DFT results

1. Sr2MgMoO6 (I4/m): PET-OMAD-S (machine-learned potential) unit cell volume 243.7 Å³, number of formula units Z 2